compound & symmetry & case & functional & remark & result \\
\hline
wurtzite-stannite Cu$_2$MgSe$_4$Si & - & - & DFT-r2SCAN & - & bulk modulus B$_0$ 65 GPa \\
tetragonal FeGaNbNi & I$\bar{4}$m2, tetragonal & platinum on the iron site, substituted fraction x = 1/8 & DFT-r2SCAN & - & DOS near E$_F$ (about ±0.4 eV) 0.695 states/eV per atom \\
Ba4Ir6O19 & I23 & - & DFT-r2SCAN & - & average QTAIM charge of Ba 1.64 e; average QTAIM charge of Ir 2.06 e; average QTAIM charge of O -1.00 e \\
Pb4Hg3S6Se & R3m & at 1 GPa & DFT-r2SCAN & without LO-TO splitting & maximum zone-center phonon frequency (no LO-TO splitting) 278 cm⁻¹ \\
Tl2MnHf2Se6 & C2/m & - & r²SCAN+rVV10 & - & root-mean-square displacement of thallium atoms along a at 298 K 0.160 Å; Tl rms displacement from equilibrium along b, ⟨u_b²⟩^(1/2), at 298 K 0.165 Å; rms displacement of Tl along c at 298 K 0.147 Å; root-mean-square displacement of manganese atoms along a at 298 K 0.123 Å; Mn rms displacement from equilibrium along b, ⟨u_b²⟩^(1/2), at 298 K 0.117 Å; rms displacement of Mn along c at 298 K 0.145 Å \\
monoclinic MgPtZn$_3$ & P2$_1$/m, monoclinic & - & DFT-r2SCAN & - & elastic modulus c$_{44}$ 38.5 GPa; elastic modulus c$_{55}$ 38.7 GPa; elastic modulus c$_{66}$ 50.4 GPa; elastic modulus c$_{15}$ -0.2 GPa; elastic modulus c$_{25}$ -8.3 GPa; elastic modulus c$_{35}$ 19.8 GPa \\
orthorhombic Ga$_2$PdZr & Cmcm, orthorhombic & - & DFT-r2SCAN & - & mean ε2 over 800–2500 nm (interband only, no Drude term) 24 \\
cubic Ca$_6$HfO$_8$ & Fm$\bar{3}$m, cubic & hafnium on the calcium site & DD-RSH-CAM & - & trap level E$_t$ − E$_v$ (+2/+1) 6.45 eV; trap depth E$_c$ − E$_t$ (+2/+1) 1.32 eV \\
RhZn7 & Fm-3m & - & DFT-r2SCAN & - & bulk modulus B$_0$ 124 GPa \\
trigonal C$_2$Na$_2$Pt & P$\bar{3}$m1, trigonal & T = 300 K & DFT-r2SCAN & - & median phonon MFP for thermal transport 42 nm; median phonon group velocity (heat-carrying modes) 5.7 km/s; median phonon lifetime (heat-carrying modes) 5.7 ps \\
trigonal Ba$_3$O$_9$Sc$_2$W & P$\bar{3}$m1, trigonal & - & r²SCANh, of the electrons alone, at long wavelengths & - & Δn 0.014; index of refraction (n) 2.084 \\
orthorhombic GaO$_5$ScSr$_2$ & Ima2, orthorhombic & one gallium and one scandium atom with their lattice sites swapped, charge: 0 & DFT-r2SCAN & - & swap energy ΔE$_{swap}$ for two nearby atoms 1.01 eV \\
monoclinic Mg$_3$O$_5$Zn$_2$ & C2/m, monoclinic & biaxially strained by +1.5% in the (010) plane & DFT-HSE06 & - & unit cell dimension a 10.08 Å; length of lattice vector b 2.970 Å; c 7.435 Å; mass per unit volume 4.867 g/cm³; mean NN distance 2.119 Å; d$_{min}$(Mg–first shell) 2.111 Å \\
NiSeBr & C2/m & - & TPSSh & - & calculated minimum direct band gap 0.638 eV \\
monoclinic C$_2$H$_8$MnN$_2$O$_4$Te$_2$ & P2$_1$/c, monoclinic & under 8 GPa pressure & rVV10 & - & directionally averaged hole effective mass (harmonic mean) 1.021 m₀; maximum local spin moment 4.081 Bohr magnetons \\
Ca3Ga3N5 & P-1 & neutral N vacancy & DFT-r2SCAN & - & M$_{tot}$(with vacancy) − M$_{tot}$(pristine) 1 Bohr magnetons \\